Computed values

tetragonal Nb₃P₂ (space group P4/mbm) was studied in r²SCAN, where its unit cell volume equals 154.5 Å³ and its number of formula units Z equals 2.

wurtzite BP was studied in vdW-DF3-opt2, where its unit cell volume equals 46.77 Å³ and its number of formula units Z equals 2.

cubic NbMnCo₂ (space group Fm3̄m) was studied in r²SCAN, where its unit cell volume equals 212.0 Å³ and its number of atoms in the cell equals 16.

Within r²SCAN, orthorhombic CaPtSn (space group Pnma) is found to have a unit cell volume (12 atoms) of 268.4 Å³ and a volume per atom of 22.37 Å³.

Within PET-OMAD-S (machine-learned potential), trigonal GeSi₃C₃Sn (space group P3m1) is found to have a unit-cell volume of 111.3 Å³ and a number of formula units Z of 1.

monoclinic Ga₂Al₂GeO₈ (space group C2/m) was studied in MACE-MPA-0+D3(BJ) (machine-learned potential), where its unit-cell volume (26 atoms) equals 270.3 Å³ and its volume per atom equals 10.40 Å³.

Within r²SCAN, cubic Ra₂YOsO₆ (space group Fm3̄m) is found to have a unit cell volume of 604.4 Å³ and a number of atoms in the cell of 40.

CsV3O6(SeO3)(TeO3) (space group P63) was studied in r²SCAN, where its volume of the conventional unit cell (36 atoms) equals 520.9 Å³.

Within r²SCAN, cubic ScMgHg₂ (space group Fm3̄m) is found to have a cell volume V of 328.5 Å³, a number of formula units Z of 4 and a volume per atom of 20.53 Å³.

Within SevenNet-0 (machine-learned potential), Co2Cu (space group I4/mmm) is found to have a conventional cell volume (6 atoms) of 79.79 Å³ and a volume per atom of 13.30 Å³.

tetragonal ZnS (space group P4₂/mnm) was studied in r²SCAN, where its conventional cell volume equals 164.5 Å³, its number of atoms in the cell equals 8 and its volume per atom equals 20.56 Å³.

Ba4Pb2Bi5 (space group P2/m) was studied in GGA-PBEsol, where its unit cell volume equals 410.8 Å³ and its number of atoms in the cell equals 11.

Within rev-vdW-DF2, tetragonal B₂Te₅ (space group I4/m) is found to have a volume of the unit cell of 378.6 Å³ and a number of formula units Z of 2.

Within r²SCAN, orthorhombic Na₂BeCl₄ (space group Pnma) is found to have a unit cell volume of 652.1 Å³ and a number of atoms in the cell of 28.

Within rev-vdW-DF2, Sn4SeS3 (space group Cm) is found to have a unit cell volume of 400.0 Å³ and a number of formula units Z of 2.

Within r2SCAN+rVV10, orthorhombic GeS₂ (space group Ibam) is found to have a unit cell volume (12 atoms) of 308.9 Å³.

Within r²SCAN, BaSn(AsO4)2 (space group P-3) is found to have a unit cell volume (Z = 1) of 176.8 Å³.

Within PET-OMat-S (machine-learned potential), monoclinic In₂Ga₂PSbN₂ (space group Pm) is found to have a cell volume V of 158.1 Å³, a number of formula units Z of 1 and a volume per atom of 19.76 Å³.

tetragonal MgAl₄Sb₅ (space group I4̄) was studied in r²SCAN, where its unit cell volume (20 atoms) equals 604.6 Å³.

Within r²SCAN, monoclinic SiB₂O₅ (space group Cc) is found to have a conventional cell volume (Z = 4) of 683.2 Å³.

cubic MgHfRuPt (space group F4̄3m) was studied in GGA-PBEsol, where its cell volume V equals 255.1 Å³ and its number of formula units Z equals 4.

tetragonal Ti₂TaNbCu₂Al₁₀ (space group I4/mmm) was studied in GGA-PBEsol, where its unit cell volume equals 490.4 Å³, its number of formula units Z equals 2 and its volume per atom equals 15.33 Å³.

hexagonal BaPa₂O₆ (space group P6₃/mcm) was studied in r²SCAN, where its volume of the unit cell equals 340.2 Å³, its number of formula units Z equals 2 and its volume per atom equals 18.90 Å³.

Within DFT-LDA, hexagonal Mn₂PAs (space group P6̄m2) is found to have a cell volume V (4 atoms) of 53.33 Å³.